DFT results

Crystal  Symmetry  Theory  Remark  Result
tetragonal PdNi<sub>2</sub>Sc  P4/mmm, #123  DFT-r2SCAN  -  total spin moment per formula unit 0.55 μB
hexagonal SnIrZr  P-62m, #189  DFT-PBE  -  total spin moment 0.00 μB/formula unit
orthorhombic SnCa<sub>2</sub>O<sub>4</sub>  Pbam, #55  DFT-r2SCAN  -  net magnetic moment 0.00 μB/formula unit
TaO2Cl  P21/c  DFT-r2SCAN  -  magnetic moment 0.00 μB per formula unit
monoclinic Ga<sub>2</sub>Cu<sub>4</sub>Ti<sub>3</sub>  C2/m, #12  DFT-r2SCAN  -  magnetic moment 0.00 μB/formula unit
CoPd7As2  I4/mmm  DFT-PBEsol  -  total magnetic moment 0.00 μB per formula unit
tetragonal V<sub>2</sub>AgBaF<sub>11</sub>  I4/m, #87  PBE+U  another spin order may be lower  net magnetic moment 2.00 μB per formula unit
tetragonal Sn<sub>2</sub>CdMgAs<sub>4</sub>  I-4, #82  HSEsol  -  net moment per formula unit 0.00 μB
PbFCl-type TbOCl  -  DFT-PBEsol  other calculations of this phase find no net moment  net moment per formula unit 6.0 μB
orthorhombic Au<sub>2</sub>PbBaSe<sub>4</sub>  I222, #23  r²SCAN+rVV10  -  magnetic moment 0.00 μB/formula unit
Bi6Ti3O14Te  Pnc2  DFT-r2SCAN  -  magnetic moment per formula unit 0.00 μB
Tc7C  R-3  DFT-r2SCAN  -  total magnetic moment per formula unit 0.00 μB
tetragonal MnLaPN  P4/nmm, #129  DFT-r2SCAN  -  net magnetic moment 1.9 μB per formula unit
GdBO3  P21/c  DFT-PBE  -  net moment 0.00 μB/formula unit
tetragonal In<sub>3</sub>FeSc<sub>4</sub>  P4/mmm, #123  DFT-r2SCAN  doubtful; other calculations of this phase find no net moment  magnetic moment 0.50 μB per formula unit
monoclinic Ni<sub>3</sub>Co<sub>3</sub>Pt<sub>2</sub>  C2/m, #12  DFT (LDA)  doubtful; another spin order may be lower  net magnetic moment 7.77 μB/formula unit